{"formula": "K2PbNiO4", "sg": "C2", "xc": "r2SCAN+U shifted to the HSE06 gap", "refractive index at 589 nm (at 19° from a)": 2.13, "refractive index at 589 nm (along b)": 2.24, "refractive index at 589 nm (at 60° from c)": 2.51}
{"formula": "trigonal Br9 Cd2 Cs3 Pb1", "sg": "P-3m1", "xc": "r2SCAN+rVV10", "energy above hull [meV/atom]": 19, "cohesive energy [eV/atom]": 2.91, "density [g/cm³]": 4.84, "formation energy with spin-orbit coupling [eV/atom]": -1.455}
{"formula": "tetragonal Au3 Ge4 Sn1 Sr2", "sg": "P-4m2", "xc": "DFT (r2SCAN)", "unscreened plasma energy of free electrons [eV]": 3.49, "least unscreened plasma energy over polarisations [eV]": 2.21, "lowest plasmon [eV]": 12.82, "sunlight absorbed by an opaque piece [%]": 39, "daylight through a 10 nm film [%]": 25, "width of hyperbolic range [eV]": 0.00}
{"formula": "hexagonal boron arsenide (BAs)", "sg": "P63mc", "xc": "DFT (r2SCAN)", "energy of formation [eV per atom]": -0.1}